With r²SCAN, we obtain for BaCu(SO<sub>4</sub>)<sub>2</sub> [P-1, #2] an E(VB) − E(VB−1) in the spin channel of the valence-band maximum of 0.51 eV. With r²SCAN+U+rVV10, we obtain for MoO(AsO<sub>4</sub>) [P4/n, #85] an E(VB) − E(VB−1) in the spin channel of the valence-band maximum of 0.00 eV. With r²SCAN+rVV10, we obtain for MnZrTe<sub>3</sub> [P2<sub>1</sub>/m, #11] an E(VB) − E(VB−1) in the spin channel of the valence-band maximum of 0.02 eV. Calculations on Na<sub>2</sub>PuSbTe<sub>4</sub> [P2/m, #10] with r²SCAN+rVV10 yield an E(VB) − E(VB−1) in the spin channel of the valence-band maximum of 0.22 eV. Calculations on CdNi<sub>4</sub>O<sub>8</sub> [R-3m, #166] with r²SCAN+U yield an E(VB) − E(VB−1) in the spin channel of the valence-band maximum of 0.45 eV. With r²SCAN+U, we obtain for Sr<sub>3</sub>CuMnO<sub>6</sub> [C2/c, #15] an E(VB) − E(VB−1) in the spin channel of the valence-band maximum of 0.24 eV. With r²SCAN+rVV10, we obtain for KNaReCl<sub>6</sub> [P-31c, #163] an E(VB) − E(VB−1) in the spin channel of the valence-band maximum of 0.00 eV. Calculations on C14H14MnN10 [P21/c] with r²SCAN+rVV10 yield an E(VB) − E(VB−1) in the spin channel of the valence-band maximum of 0.00 eV. With r²SCAN+U, we obtain for Na2CoF4 [Pbam] an E(VB) − E(VB−1) in the spin channel of the valence-band maximum of 0.07 eV. With r²SCAN+rVV10, we obtain for NaNpI6 [R-3] an E(VB) − E(VB−1) in the spin channel of the valence-band maximum of 0.00 eV. With r²SCAN+rVV10, we obtain for LiCe<sub>2</sub>I<sub>6</sub> [P-1, #2] an E(VB) − E(VB−1) in the spin channel of the valence-band maximum of 0.03 eV and an energy offset to the valence-band maximum of the other spin channel of 2.36 eV. With r²SCAN+U, we obtain for Li<sub>2</sub>Fe(PO<sub>4</sub>)<sub>2</sub> [P-1, #2] an E(VB) − E(VB−1) in the spin channel of the valence-band maximum of 0.04 eV. Calculations on Ag<sub>3</sub>Cr<sub>3</sub>TiS<sub>8</sub> [Cm, #8] with r²SCAN yield an E(VB) − E(VB−1) in the spin channel of the valence-band maximum of 0.24 eV. Calculations on CuZn2WO6 [P1] with r²SCAN yield an E(VB) − E(VB−1) in the spin channel of the valence-band maximum of 0.26 eV. With r²SCAN+U, we obtain for LiCoPaO<sub>4</sub> [Imma, #74] an E(VB) − E(VB−1) in the spin channel of the valence-band maximum of 0.00 eV. With r²SCAN+U, we obtain for monoclinic Co2CeBa2O6 [C2/m] an E(VB) − E(VB−1) in the spin channel of the valence-band maximum of 0.19 eV. With r²SCAN+U, we obtain for Ni<sub>5</sub>O<sub>8</sub> [C2/m, #12] an E(VB) − E(VB−1) in the spin channel of the valence-band maximum of 0.03 eV. With r²SCAN, we obtain for BiMnS<sub>2</sub>Br [C2/m, #12] an E(VB) − E(VB−1) in the spin channel of the valence-band maximum of 0.14 eV. Calculations on CdMn3I8 [R-3m] with r²SCAN+U+rVV10 yield an E(VB) − E(VB−1) in the spin channel of the valence-band maximum of 0.00 eV. Calculations on BaY(PO4)2 [C2/m] with r²SCAN yield an E(VB) − E(VB−1) in the spin channel of the valence-band maximum of 0.09 eV and an energy offset to the valence-band maximum of the other spin channel of 0.05 eV. Calculations on NiSc<sub>2</sub>SnO<sub>6</sub> [R3, #146] with r²SCAN+U yield an E(VB) − E(VB−1) in the spin channel of the valence-band maximum of 0.00 eV. With r²SCAN+rVV10, we obtain for FeCH<sub>3</sub>PO<sub>3</sub>·H<sub>2</sub>O [P2<sub>1</sub>, #4] an E(VB) − E(VB−1) in the spin channel of the valence-band maximum of 1.80 eV. Calculations on Na<sub>2</sub>LiCuF<sub>6</sub> [P2<sub>1</sub>/c, #14] with r²SCAN yield an E(VB) − E(VB−1) in the spin channel of the valence-band maximum of 0.00 eV. Calculations on RbCrP<sub>2</sub>Se<sub>4</sub>S<sub>3</sub> [C2, #5] with r²SCAN+rVV10 yield an E(VB) − E(VB−1) in the spin channel of the valence-band maximum of 0.12 eV. Calculations on Tl<sub>2</sub>MnHf<sub>2</sub>S<sub>6</sub> [C2/m, #12] with r²SCAN yield an E(VB) − E(VB−1) in the spin channel of the valence-band maximum of 0.00 eV. Calculations on MgMnTe<sub>4</sub> [P2<sub>1</sub>/c, #14] with r²SCAN+rVV10 yield an E(VB) − E(VB−1) in the spin channel of the valence-band maximum of 0.65 eV. With r²SCAN+rVV10, we obtain for C<sub>14</sub>H<sub>22</sub>CoN<sub>4</sub>O<sub>12</sub> [P-1, #2] an E(VB) − E(VB−1) in the spin channel of the valence-band maximum of 0.11 eV and an energy offset to the valence-band maximum of the other spin channel of 0.42 eV. With r²SCAN, we obtain for Sr<sub>6</sub>Rh<sub>5</sub>O<sub>15</sub> [R32, #155] an E(VB) − E(VB−1) in the spin channel of the valence-band maximum of 0.12 eV. Calculations on Fr<sub>2</sub>TlVF<sub>6</sub> [R-3m, #166] with r²SCAN+U yield an E(VB) − E(VB−1) in the spin channel of the valence-band maximum of 0.00 eV and an energy offset to the valence-band maximum of the other spin channel of 2.12 eV. Calculations on Sr<sub>2</sub>MnTiO<sub>6</sub> [Fm-3m, #225] with r²SCAN+U yield an E(VB) − E(VB−1) in the spin channel of the valence-band maximum of 0.00 eV. Calculations on KCdMnCl<sub>5</sub> [C2/c, #15] with r²SCAN+U+rVV10 yield an E(VB) − E(VB−1) in the spin channel of the valence-band maximum of 0.03 eV. Calculations on Zn<sub>4</sub>MnO<sub>5</sub> [P3m1, #156] with r²SCAN+U yield an E(VB) − E(VB−1) in the spin channel of the valence-band maximum of 0.15 eV.